crystal & symmetry & theory & result \\
\hline
AlGe$_5$Y$_5$ & Cmcm, no. 63 & r2SCAN meta-GGA & Ge 4p electron count per atom (filled states) 3.0; mean energy of the filled germanium 4p states measured from the Fermi level -2.77 eV \\
AlCu$_7$La$_2$ & P-4m2, no. 115 & r2SCAN meta-GGA & Al 3p electron count per atom (filled states) 2.5; mean energy of the filled aluminum 3p states measured from the Fermi level -2.69 eV \\
AgGa$_2$Pt$_3$ & P4/mmm, no. 123 & r2SCAN meta-GGA & Pt 5d electron count per atom (filled states) 9.0; mean energy of the filled platinum 5d states measured from the Fermi level -3.84 eV; Ag 4d electron count per atom (filled states) 9.8; mean energy of the filled silver 4d states measured from the Fermi level -4.48 eV; Ga 4s electron count per atom (filled states) 1.0; mean energy of the filled gallium 4s states measured from the Fermi level -8.42 eV \\
Y3Ag2Zn7 & R-3m & r2SCAN meta-GGA & Y 4d electron count per atom (filled states) 2.6; mean energy of the filled yttrium 4d states measured from the Fermi level -1.90 eV; Ag 4d electron count per atom (filled states) 9.8; mean energy of the filled silver 4d states measured from the Fermi level -5.30 eV; Zn 3d electron count per atom (filled states) 10; mean energy of the filled zinc 3d states measured from the Fermi level -7.40 eV \\
I$_8$MnRbSn$_2$ & P-1, no. 2 & r2SCAN+U+rVV10 & Rb 4p electron count per atom (filled states) 6.0; mean energy of the filled rubidium 4p states measured from the valence band edge -10.52 eV; Mn 3d electron count per atom (filled states) 5.3; mean energy of the filled manganese 3d states measured from the valence band edge -4.14 eV; Sn 5s electron count per atom (filled states) 1.9; mean energy of the filled tin 5s states measured from the valence band edge -5.58 eV \\
Sc3CuZn2 & P4/mmm & r2SCAN meta-GGA & Sc 3d electron count per atom (filled states) 2.1; mean energy of the filled scandium 3d states measured from the Fermi level -1.68 eV; Cu 3d electron count per atom (filled states) 9.7; mean energy of the filled copper 3d states measured from the Fermi level -3.35 eV; Zn 3d electron count per atom (filled states) 9.9; mean energy of the filled zinc 3d states measured from the Fermi level -7.24 eV \\
FeNbO$_6$Ta & P4$_2$nm, no. 102 & r2SCAN+U & Fe 3d electron count per atom (filled states) 6.1; mean energy of the filled iron 3d states measured from the valence band edge -3.36 eV; Ta 5d electron count per atom (filled states) 2.3; mean energy of the filled tantalum 5d states measured from the valence band edge -5.31 eV; Nb 4d electron count per atom (filled states) 2.5; mean energy of the filled niobium 4d states measured from the valence band edge -5.31 eV \\
F$_5$OOs & Pnma, no. 62 & r2SCAN+rVV10 & Os 5d electron count per atom (filled states) 4.6; mean energy of the filled osmium 5d states measured from the valence band edge -6.45 eV; O 2p electron count per atom (filled states) 4.2; mean energy of the filled oxygen 2p states measured from the valence band edge -4.19 eV; F 2p electron count per atom (filled states) 5.4; mean energy of the filled fluorine 2p states measured from the valence band edge -3.64 eV \\
Sb$_3$Si$_3$Ti$_{10}$ & P-62m, no. 189 & r2SCAN meta-GGA & Sb 5p electron count per atom (filled states) 3.7; mean energy of the filled antimony 5p states measured from the Fermi level -4.15 eV \\
As$_4$Co$_2$Hf$_3$Pd$_2$ & Pm, no. 6 & r2SCAN meta-GGA & Hf 5d electron count per atom (filled states) 3.1; mean energy of the filled hafnium 5d states measured from the Fermi level -3.13 eV; Co 3d electron count per atom (filled states) 7.9; mean energy of the filled cobalt 3d states measured from the Fermi level -2.03 eV; Pd 4d electron count per atom (filled states) 9.2; mean energy of the filled palladium 4d states measured from the Fermi level -3.65 eV \\
La2Pt2Te & P4/mbm & r2SCAN+rVV10 & Te 5s electron count per atom (filled states) 1.7; mean energy of the filled tellurium 5s states measured from the Fermi level -11.79 eV; Te 5p electron count per atom (filled states) 4.3; mean energy of the filled tellurium 5p states measured from the Fermi level -3.48 eV \\
F$_4$FeSn & P2$_1$/c, no. 14 & r2SCAN+U & Fe 3d electron count per atom (filled states) 6.1; mean energy of the filled iron 3d states measured from the valence band edge -3.37 eV; Sn 5s electron count per atom (filled states) 1.9; mean energy of the filled tin 5s states measured from the valence band edge -4.35 eV; Sn 5p electron count per atom (filled states) 0.7; mean energy of the filled tin 5p states measured from the valence band edge -5.86 eV \\